Computed values

Sn8Ge (P1) by DFT (r2SCAN) -> unit cell volume 654.3 Å³, number of atoms in the cell 18
HfZrSn2S8 (Pm) by PBE+D3(BJ) -> cell volume V (12 atoms) 268.1 Å³, volume per atom 22.34 Å³
Ba2Pd4PBi3 (P4mm) by PET-OMat-S (machine-learned potential) -> volume of the conventional unit cell 262.9 Å³, number of atoms in the cell 10
Fe5Ga (Cmmm) by DFT (r2SCAN) -> volume of the unit cell (Z = 2) 145.1 Å³
Al7Te10 (R32) by r2SCAN+rVV10 -> unit cell volume (hexagonal axes) 3279 Å³, number of atoms in the cell 102
CsFeNpS3 (Cmcm) by r2SCAN+rVV10 -> unit cell volume (Z = 4) 644.6 Å³
NaPtRhO4 (Pnma) by DFT (r2SCAN) -> cell volume V 301.0 Å³, number of formula units Z 4
Sr2CaO3 (Fddd) by DFT (r2SCAN) -> unit cell volume 1539 Å³, number of formula units Z 16, volume per atom 16.03 Å³
Mg2Cd3S4Se (R3m) by DFT (r2SCAN) -> unit cell volume (hexagonal axes) 748.7 Å³, number of atoms in the cell 30
CuSbS3 (P21/c) by hybrid DFT (HSE06) -> cell volume V (Z = 4) 509.4 Å³, volume per atom 25.47 Å³
NaHF2 (R-3m) by DFT-LDA -> unit cell volume (hexagonal axes, 12 atoms) 132.1 Å³
alpha-quartz SiO2 (P3221) by DFT (PBEsol) -> cell volume V 115.5 Å³, number of atoms in the cell 9
B2 LaAg by BEEF-vdW -> unit-cell volume (2 atoms) 57.66 Å³
2H-GaP by DFT (r2SCAN) -> unit cell volume 80.91 Å³, number of atoms in the cell 4
fcc Ca (Fm-3m) by SevenNet-l3i5 (machine-learned potential) -> cell volume V 169.1 Å³, number of atoms in the cell 4
KBa3Ag4 (Pmm2) by r2SCAN+rVV10 -> volume of the unit cell 280.2 Å³, number of atoms in the cell 8
Sr2Cu3O5 (Cmmm) by DFT (r2SCAN) -> cell volume V 262.8 Å³, number of formula units Z 2
Rb2KAuO (P4/mmm) by DFT (PBE) -> cell volume (Z = 1) 171.3 Å³
MoMn2C2 (Cmcm) by DFT (r2SCAN) -> conventional cell volume (20 atoms) 207.8 Å³
La2CuO4 (Cmce) by DFT (r2SCAN) -> volume of the unit cell (Z = 4) 383.6 Å³
BaPb3Te4 (Cmmm) by DFT (PBEsol) -> unit cell volume (16 atoms) 568.8 Å³, volume per atom 35.55 Å³
L1₂-ordered Pt3Ag by rVV10 -> volume of the conventional unit cell (Z = 1) 65.90 Å³
TiIrGe (P63/mmc) by r2SCAN+D3(BJ)+SOC -> cell volume V (6 atoms) 87.61 Å³
CaMg5InGa (C2/c) by DFT (r2SCAN) -> cell volume V (32 atoms) 759.4 Å³